Simulation summary

BEEF-vdW gives β-MnS a cell volume V (8 atoms) of 172.6 Å³.
PET-OMAD-S (machine-learned potential) gives ZnO (R3m) a cell volume V (hexagonal axes, Z = 9) of 212.5 Å³.
EAM (force field) gives CoNiCu$_6$ (R3m, rhombohedral) a cell volume V (hexagonal axes, Z = 3) of 278.8 Å³.
r²SCAN+U gives TlFeCl6 (R-3) a cell volume V (hexagonal axes, 24 atoms) of 576.5 Å³ and a volume per atom of 24.02 Å³.
LDA predicts that SiC (Imm2, orthorhombic) has a cell volume V (12 atoms) of 126.8 Å³.
r²SCAN+rVV10 gives BiCu$_3$O$_4$ (Pbcm, orthorhombic) a cell volume V of 419.5 Å³ and a number of formula units Z of 4.
HSE06 predicts that Al2Ga2N3P (Cm) has a cell volume V (Z = 2) of 206.3 Å³.
r²SCAN+rVV10 predicts that Mn$_3$FeRu$_2$Ni$_3$Ga$_3$ (Imm2, orthorhombic) has a cell volume V (24 atoms) of 294.5 Å³.
PBE gives elpasolite Cs$_2$NaInF$_6$ a cell volume V of 750.9 Å³ and a number of atoms in the cell of 40.
HSE06 gives CuMg$_2$O$_3$ (C2/m, monoclinic) a cell volume V (Z = 2) of 113.0 Å³ and a volume per atom of 9.420 Å³.
PBEsol gives ScO2 (P42/mnm) a cell volume V (Z = 2) of 74.53 Å³.
r2SCAN predicts that LaCeSi$_2$ (Pmc2$_1$, orthorhombic) has a cell volume V of 201.8 Å³ and a number of formula units Z of 2.